{"compound": "iron nickel boride (FeNiB2)", "space_group": "#26", "method": "GGA-PBE", "unit cell volume [Å³]": 63.20, "number of atoms in the cell": 8}
{"compound": "magnesium zinc telluride (Mg2ZnTe3)", "space_group": "#9", "method": "HSE", "unit cell volume (24 atoms) [Å³]": 771.1}